With HSE06 hybrid DFT, we obtain for PbAg2GeO4 (space group I222) a calculated smallest direct gap of 2.567 eV and a hole mass (harmonic mean over directions) of 0.875 m_e. With B3PW91, we obtain for Hf2Zr2Se7Te (space group Pm) (+1.5% uniaxial strain along [100], other dimensions held) a calculated smallest direct gap of 0.921 eV. With r2SCAN+SOC, we obtain for dicesium uranyl tetrachloride (Cs2UO2Cl4) (space group C2/m, No. 12) a calculated smallest direct gap of 2.324 eV. With HISS+SOC, we obtain for Hf2CN4(11-20) surface (space group P-3m1, No. 164) (7.0 Å slab) a calculated smallest direct gap of 3.654 eV. Calculations on tetrafluoromethane (CF4) (space group Cmc21, No. 36) (at a pressure of 1 GPa) with r2SCANh yield a calculated smallest direct gap of 11.63 eV. Calculations on Ba2InO3Br (space group P4/nmm, No. 129) (ε_biax = -2% in the (001) plane) with r2SCAN+D3(BJ) yield a calculated smallest direct gap of 3.257 eV. Calculations on InGa3Al4N8 (space group P3m1) (at 12 GPa) with r2SCAN meta-GGA yield a calculated smallest direct gap of 1.868 eV. Calculations on Mg2PbSnTe4 (space group Pmm2) with r2SCAN meta-GGA yield a calculated smallest direct gap of 1.241 eV. With GW (G₀W₀@PBE), we obtain for HfSnSe4 (space group P-3m1, No. 164) (+2% biaxial (0001) strain at constant perpendicular cell length) a calculated smallest direct gap of 1.669 eV. With LAK, we obtain for Sr3Cd2O5 (space group Immm, No. 71) a calculated smallest direct gap of 0.887 eV. With MS0, we obtain for uzonite (tetraarsenic pentasulfide) a calculated smallest direct gap of 2.216 eV. Calculations on ordered CaSn0.5Ge0.5Se2 (space group P2/m, No. 10) (ε_biax = -2.25% in the (001) plane) with TPSS yield a calculated smallest direct gap of 1.118 eV. Calculations on C5H4N2O3Se2 (space group P-1, No. 2) (at a pressure of 3 GPa) with r2SCAN+rVV10 yield a calculated smallest direct gap of 2.246 eV. With r2SCAN meta-GGA, we obtain for ordered In0.6Ga0.2Al0.2P (space group Cm, No. 8) a calculated smallest direct gap of 1.630 eV. With HSE06 hybrid DFT, we obtain for ordered Al2Sn0.5Si0.5Te (space group I-4, No. 82) (ε_biax = +2% in the (001) plane) a calculated smallest direct gap of 1.502 eV, an energy relative to the unstrained cell of 5.653 meV/atom and a mean in-plane stress, positive in tension of 1.571 GPa. Calculations on InGa2Al3Sb6 (space group P3m1, No. 156) (ε_biax = -2% in the (11-20) plane) with r2SCAN+SOC yield a calculated smallest direct gap of 0.185 eV.